{"formula": "Cs3 F8 U1", "sg": "P6₃mc", "xc": "hybrid DFT (HSE06)", "theoretical minimum vertical gap between the valence and conduction bands [eV]": 3.82}
{"formula": "NiSO₄·H₂O", "sg": "C2/c", "xc": "hybrid DFT (HSE06)", "theoretical minimum vertical gap between the valence and conduction bands [eV]": 5.66}
{"formula": "Ca1 Mo2 O8 Sc1", "sg": "I-4", "xc": "hybrid DFT (HSE06)", "theoretical minimum vertical gap between the valence and conduction bands [eV]": 1.84}
{"formula": "Fe1 O4 Sb1", "sg": "P2₁/c", "xc": "r²SCAN+U", "theoretical minimum vertical gap between the valence and conduction bands [eV]": 2.49, "bandgap calculated with spin–orbit coupling (SOC) [eV]": 2.49}
{"formula": "Mg1 Ni1 O2", "sg": "I4₁/amd", "xc": "GW (G0W0@r²SCAN)", "theoretical minimum vertical gap between the valence and conduction bands [eV]": 4.57, "bandgap calculated with spin–orbit coupling (SOC) [eV]": 4.39, "Z_VBM": 0.67, "QP weight at the CBM": 0.67}
{"formula": "Ag2 Cs1 F6", "sg": "R-3", "xc": "hybrid DFT (HSE06)", "theoretical minimum vertical gap between the valence and conduction bands [eV]": 1.29, "bandgap calculated with spin–orbit coupling (SOC) [eV]": 1.25}
{"formula": "Ba2 Ga1 Nb1 O6", "sg": "R-3m", "xc": "hybrid DFT (HSE06)", "theoretical minimum vertical gap between the valence and conduction bands [eV]": 4.63, "bandgap calculated with spin–orbit coupling (SOC) [eV]": 4.63}
{"formula": "Ba3 Ca1 O6 Rh1", "sg": "R-3c", "xc": "hybrid DFT (HSE06)", "theoretical minimum vertical gap between the valence and conduction bands [eV]": 1.52}
{"formula": "ordered Mg₀.₂₅Cd₀.₇₅Te", "sg": "Amm2", "xc": "hybrid DFT (HSE06)", "theoretical minimum vertical gap between the valence and conduction bands [eV]": 1.83, "ρ [g/cc]": 5.16, "energy relative to the most stable decomposition products [meV/atom]": 1}
{"formula": "Ba2 O8 Si3", "sg": "P2₁/c", "xc": "hybrid DFT (HSE06)", "theoretical minimum vertical gap between the valence and conduction bands [eV]": 6.30}
{"formula": "Ca4 Cl6 O1", "sg": "P6₃mc", "xc": "hybrid DFT (HSE06)", "theoretical minimum vertical gap between the valence and conduction bands [eV]": 6.83, "bandgap calculated with spin–orbit coupling (SOC) [eV]": 6.78}
{"formula": "Cu1 O14 P4 Ru2", "sg": "P-1", "xc": "hybrid DFT (HSE06)", "theoretical minimum vertical gap between the valence and conduction bands [eV]": 0.59}
{"formula": "K1 P2 Rb1 Zn2", "sg": "P-3m1", "xc": "hybrid DFT (HSE06)", "theoretical minimum vertical gap between the valence and conduction bands [eV]": 1.61, "bandgap calculated with spin–orbit coupling (SOC) [eV]": 1.59}
{"formula": "La3 Np1 Rb3 S8", "sg": "R-3m", "xc": "hybrid DFT (HSE06)", "theoretical minimum vertical gap between the valence and conduction bands [eV]": 3.04}
{"formula": "ordered In₁.₇₅Ga₀.₂₅O₃", "sg": "C2/c", "xc": "GW (G0W0@r²SCAN)", "theoretical minimum vertical gap between the valence and conduction bands [eV]": 2.99, "Z_VBM": 0.76, "QP weight at the CBM": 0.84, "bandgap calculated with spin–orbit coupling (SOC) [eV]": 2.95, "theoretical direct gap Eg,dir with spin-orbit coupling included [eV]": 2.99}
{"formula": "Ca1 In1 P1", "sg": "Pnma", "xc": "hybrid DFT (HSE06)", "theoretical minimum vertical gap between the valence and conduction bands [eV]": 0.52, "bandgap calculated with spin–orbit coupling (SOC) [eV]": 0.41}